Computed values

La₂SnSe [Cmcm] by r2SCAN+rVV10 => elastic modulus c11 101 GPa, elastic modulus c12 31.3 GPa, elastic modulus c13 61.6 GPa, elastic modulus c22 157 GPa, elastic modulus c23 22.2 GPa, elastic modulus c33 103 GPa
half-Heusler NiZnSb (100) surface, terminated by ZnSb over Ni by DFT-r2SCAN => work function φ 4.47 eV
BiTeI [P2₁/m], v_Bi by r2SCAN+rVV10 with HSE06 band edges => 0–0 transition energy for hole capture starting from charge state -3 0.96 eV, structural relaxation energy after a defect of charge -3 captures a hole 0.33 eV, ⟨ħω⟩ (h⁺ capture, initial q = -3) 8 meV, lower bound on the HR factor for hole capture at charge -3 41.3, classical hole capture barrier (q = -3) 0.29 eV, PL peak position for radiative hole capture by the -3 charge state 0.63 eV
3R-WS2 [R3m], at 0.5 GPa by r2SCAN+rVV10 => calculated E_g^dir 2.001 eV; vs measured: WS2 (3R, R3m) at ambient pressure: smallest direct gap 2.06 eV (77 K, A exciton transition energy, exciton binding not added)
NaMg₄SbBi₂ [P4/mmm] by SevenNet-l3i5 (machine-learned potential) => lowest optical-branch frequency at the BZ center (negative for an imaginary mode) -63.12 cm^-1
Sr₃CrS₅ [P6₃/mcm] by DFT-r2SCAN => magnetic moment per atom 0.00 μ_B/atom
pyrochlore Bi₂Pt₂O₇, Cl_O, Wyckoff position 48f (0.42, 0.12, 0.12) by DFT-HSE06 (remark: further charges may be stable) => (+1/0) defect level above the top of the valence band 1.57 eV, (+1/0) defect level below the bottom of the conduction band 0.52 eV
BiCuF6 [R-3] by r2SCAN+U => mean Bi Bader volume 17.1 Å3, mean Cu Bader volume 7.1 Å3, mean F Bader volume 14.9 Å3
Pd15PtIn4 [P4/mmm] by DFT-r2SCAN => interband ε_2 at 0.5 eV 87, interband ε_2 at 0.75 eV 67, interband ε_2 at 1 eV 51, interband ε_2 at 1.25 eV 32, interband ε_2 at 1.5 eV 25, interband ε_2 at 2 eV 22
YAgIn [P-62m] by DFT-r2SCAN => 4d orbital population per Y atom (occupied states) 2.1, occupied Y 4d band centre relative to E_F -2.08 eV, 4d orbital population per Ag atom (occupied states) 9.7, occupied Ag 4d band centre relative to E_F -5.45 eV, 5s orbital population per In atom (occupied states) 1.2, occupied In 5s band centre relative to E_F -5.90 eV
β-Ga₂O₃, C_O-Ge_Ga associate by DFT-HSE06 (remark: C_O–Ge_Ga(+5) may not be converged; the host may rearrange around C_O–Ge_Ga(+5)) => metastable (+6/+5) defect level above the top of the valence band 0.53 eV, metastable (+6/+5) defect level below the bottom of the conduction band 3.66 eV, metastable (+5/+4) defect level above the top of the valence band 2.06 eV, metastable (+5/+4) defect level below the bottom of the conduction band 2.13 eV
NbMoAl₆ [Cmmm] by DFT (LDA) (remark: doubtful: it includes the strain energy of another functional's geometry) => formation enthalpy -0.36 eV atom⁻¹
ErMoO₄Br [P1̄] by DFT-r2SCAN => formation enthalpy -2.66 eV atom⁻¹
ScTaN₂ [R3m] by OFR2 => density of states within about 0.2 eV of the Fermi energy 0.036 states/eV per atom
Y₄Ga₂O₉ [P2₁/c] by DFT-r2SCAN => band gap E_g neglecting spin-orbit coupling (r2SCAN) 4.28 eV
LaNiZn4 [P-6m2] by DFT-r2SCAN (remark: metallic, and in good metals electrons carry most of the heat) => electron thermal conductivity k_e at room temperature (WF law) 21 W/m·K, bulk/shear modulus ratio 2.22, longitudinal elastic wave velocity (v_l) 4.44 km/s, v_t 2.36 km/s, Debye sound velocity v_D 2.63 km/s, Debye temperature 305 K, minimum phonon thermal conductivity 0.77 W/m·K
Mg₃P₂ (011̄1) surface [P3̄m1] by DFT-r2SCAN => specific surface energy 0.64 J/m²
CoPt [P3̄m1], (0001) biaxial strain, ε_∥ = +1%, ε_⊥ = 0 by DFT (LDA) => magnetic moment per atom 1.04 μ_B/atom; vs measured: unstrained CoPt (tetragonal, P4/mmm): saturation moment per atom 1.18 μB
La₂Pt₈As [Amm2] by DFT-r2SCAN => elastic modulus c11 278 GPa, elastic modulus c12 117 GPa, elastic modulus c13 137 GPa, elastic modulus c22 228 GPa, elastic modulus c23 138 GPa, elastic modulus c33 247 GPa
NdPS [Pnma], Cl_S, Wyckoff site 4c, atomic coordinates 0.48, 0.25, 0.69 by r2SCAN with HSE06 band edges (remark: 4f levels left out) => (+1/0) defect level above the top of the valence band 0.75 eV, (+1/0) defect level below the bottom of the conduction band 0.02 eV
SrAs [P6̄2m], negative charge carriers (e⁻) by HSE06 with spin–orbit coupling => peak thermoelectric power factor per relaxation time at room temperature 10 ×10¹⁰ W/(m K² s), peak thermoelectric power factor per relaxation time at 600 K 35 ×10¹⁰ W/(m K² s), peak thermoelectric power factor per relaxation time at 900 K 66 ×10¹⁰ W/(m K² s)
AgCd2InSe4 [I-42m], at 300 K by r2SCAN+rVV10 => percentage ratio of third-order to harmonic forces under classical thermal sampling 24, percentage share of four-phonon interactions in the scattering of heat-conducting phonons 40, percentage contribution of tunneling to thermal conductivity 8
ZrTaAl4 [F-43m] by DFT-r2SCAN => DOS at E_F 0.37 per eV per atom
Hf₅TaN₆ [C2/m] by DFT-r2SCAN => elastic modulus c46 65.0 GPa
Ba₂YbTaO₆ [I4/m] by DFT-r2SCAN => electron density-of-states effective mass 6.7 m₀, effective density of states in the conduction band at room temperature 4.4e+20 cm^-3, E(next same-spin CB) − E(lowest CB) 2.73 eV, energy offset to the CBM of the other spin channel 2.61 eV, m_h* 3.8 m₀, hole DOS effective mass 3.8 m₀
Cd2Ge2As3P [C2] by r2SCAN with spin–orbit coupling (remark: The undoped crystal's own electrons and holes change the coefficient by 10 μV/K or more up to 10¹⁸ per cm³ at 600 K and up to 10¹⁹ at 900 K, and the second set's often at heavier doping and lower temperature too. Those values hang on the gap, and on giving electrons and holes the same relaxation time. r2SCAN usually makes a gap too narrow. HSE06 gives these bands a gap of 0.83 eV) => thermoelectric power of the undoped crystal along its least conducting principal axis at room temperature -555 μV K⁻¹, thermoelectric power of the undoped crystal along its least conducting principal axis at 600 K -269 μV K⁻¹, thermoelectric power of the undoped crystal along its least conducting principal axis at 900 K -176 μV K⁻¹
Sr₂AgIn₆ [C2/m] by DFT-r2SCAN => strontium electric field gradient (V_zz) 0.63 ×10²¹ V/m², strontium electric field gradient (EFG) asymmetry parameter 0.72, magnitude of e²qQ/h at the Sr site 4.68 MHz, highest ν_NQR(Sr) 0.746 MHz, silver electric field gradient (V_zz) -0.43 ×10²¹ V/m², silver electric field gradient (EFG) asymmetry parameter 0.12
NaHgSbO4 [I-4] by HSE12s (remark: doubtful: it relaxed to a cell whose proportions differ from the given one's by over 8%) => lowest optical-branch frequency at the BZ center (negative for an imaginary mode) 43.69 cm^-1
Ca₂RhGa [R3m] by r2SCAN+rVV10 => ratio of absorption cross-section to particle volume for a small sphere suspended in water at wavelengths of 400 to 700 nm 30 μm²/μm³, ratio of absorption cross-section to particle volume for a small sphere suspended in water at wavelengths of 700 to 1350 nm 12 μm²/μm³
CrTi3Te6 [R-3] by DFT-r2SCAN => formation enthalpy -0.76 eV atom⁻¹
KNd₂CuS₄ [Cmcm] by DFT-r2SCAN => constant-volume specific heat (Cv, 298 K) 0.360 J/(g K)
Sc₄RhCu₂In [R3̄m] by DFT-r2SCAN => rhodium electric field gradient (V_zz) 4.01 ×10²¹ V/m², rhodium electric field gradient (EFG) asymmetry parameter 0.00, copper electric field gradient (V_zz) -0.30 ×10²¹ V/m², copper electric field gradient (EFG) asymmetry parameter 0.00, magnitude of e²qQ/h at the Cu site 1.59 MHz, highest ν_NQR(Cu) 0.796 MHz